O3SbSm3 (C2/m, no. 12), absolute temperature 600 K / r2SCAN / frequency below which heat is carried in 100 nm grains (50%) 54 cm-1 / frequency below which heat is carried in 100 nm grains (90%) 157 cm-1
C15H20O4S (P-1) / r²SCAN+rVV10 shifted to the HSE06 gap / refractive index at long wavelengths 1.67 / electronic permittivity 2.80 / refractive index at 589 nm 1.70 / birefringence at long wavelengths 0.151 / birefringence at 589 nm 0.168 / Abbe number 41
Ag2SiO3 (P212121) / HSE06 / theoretical least direct gap 2.02 eV / theoretical band gap with spin-orbit coupling 2.00 eV
melt-quenched amorphous Zr0.58La0.3Si0.12Ox / r²SCAN+rVV10 (remark: a learned potential made the glass) / electronic dielectric constant 4.20 / static dielectric constant 22.5
melt-quenched amorphous Te0.8S0.12Ga0.08 / r²SCAN+rVV10 (remark: a learned potential made the glass; the alloy has partly unmixed; this method failed its lab check; its conductivities tend to be low) / Allen-Feldman thermal conductivity at 300 K 0.138 W/(m K) / thermal diffusivity at 300 K 0.118 mm²/s
In2La2Zn3 (C2/m, no. 12) / r2SCAN / volume 24 Å³ per atom
Sc6RhIn3 (P21/m) / r2SCAN / volume 22 Å³ per atom
BeTe (F-43m) / first-order quasi-harmonic phonons in HSE06+D3 (with r²SCAN's k-mesh correction) / volume at 300 K with vibrations by HSE06 21.51 Å³ per atom / share of the positive part of the expansion at 300 K that modes with a negative Grüneisen parameter cancel, by HSE06 2 %